## Yb(H2SO4)2(HSO4)2 [#2]
r2SCAN+rVV10 results
hydrostatic bulk modulus: 15.5 GPa

## Ca3WN4 [#31]
r2SCAN meta-GGA results
hydrostatic bulk modulus: 77.5 GPa

## BaAu2VSe4 [#23]
r2SCAN+rVV10 results
hydrostatic bulk modulus: 27.9 GPa

## Sr6MgIn5 [#71]
r2SCAN meta-GGA results
hydrostatic bulk modulus: 28.8 GPa